[LDA] CuInNi₂ (#123): bulk modulus = 186 GPa
[r2SCAN+rVV10] C₂₆H₁₆CuN₄O₄ (#2): bulk modulus = 19 GPa
[PBE0] zinc-blende ZnS (F-43m): bulk modulus = 76 GPa [experimental value: bulk modulus = 77 GPa (zincblende)]
[PET-OMat-S (machine-learned potential)] Na₂O₄RbTc (#82): bulk modulus = 38 GPa
[r2SCAN] Sb₃Sc₄Se (#65): bulk modulus = 73 GPa
[r2SCAN+rVV10] C₅H₁₃N₃O₅ (#4): bulk modulus = 21 GPa
[r2SCAN] Al₂Sc (#194): bulk modulus = 95 GPa
[r2SCAN+D4] MoP₈S₁₆Se₇Zn₈ (#8): bulk modulus = 24 GPa
[r2SCAN] Al₄CaPd₂ (#136): bulk modulus = 100 GPa
[PET-OMAD-S (machine-learned potential)] C₅NbZr₅ (#12): bulk modulus = 191 GPa
[r2SCAN+rVV10] Al₃MgP₅Si (#21): bulk modulus = 88 GPa
[r2SCAN] Ag₂BaO₄Si (#23): bulk modulus = 92 GPa
[r2SCAN] BaCuInSn₂ (#44): bulk modulus = 52 GPa
[r2SCAN] CuGa₂Zn (#11): bulk modulus = 88 GPa
[r2SCAN] Mg5PdPt4 (P4/mmm): bulk modulus = 130 GPa
[r2SCAN+D4] PtB (platinum monoboride) (#166): bulk modulus = 213 GPa
[r2SCAN+rVV10] GaTe₂Y₃ (#71): bulk modulus = 63 GPa
[r2SCAN+rVV10] Ga₃InS₅ (#155): bulk modulus = 30 GPa
[r2SCAN] CoIn₂La (#63): bulk modulus = 71 GPa
[r2SCAN] Cu₄YZn₈ (#139): bulk modulus = 111 GPa
[r2SCAN+rVV10] AgMgRbSe₂ (#67): bulk modulus = 23 GPa
[r2SCAN] YCoGa3Ge (Cmcm): bulk modulus = 102 GPa
[r2SCAN] BaNi₉Sc₂ (#166): bulk modulus = 133 GPa
[r2SCAN] Y2CuP2O (C2/m): bulk modulus = 103 GPa